Computed values

crystal	space group	functional	volume of the conventional unit cell (6 atoms) [Å³]
Mn2C	Pnnm	DFT-r2SCAN	63.36